Simulation summary

Formula	Space group	Theory	Result
MgLu3Rh3Cu2	Amm2	PBEsol	volume of the unit cell 315.6 Å³; number of formula units Z 2; volume per atom 17.53 Å³
NaAgS	Pnma	HSEsol	volume of the unit cell 223.7 Å³; number of atoms in the cell 12; volume per atom 18.64 Å³